Computed values

Q: What does DFT (r2SCAN) give for sodium lithium carbonate (P$\bar{6}$2m)?
A: The volume of the unit cell (Z = 3) is 198.0 Å³.